- reidite (ZrSiO4) [I41/a]: r2SCAN volume of the conventional unit cell 236.6 Å³, number of formula units Z 4
- NaCa5TaO8 [Immm, No. 71]: r2SCAN volume of the conventional unit cell (Z = 2) 425.7 Å³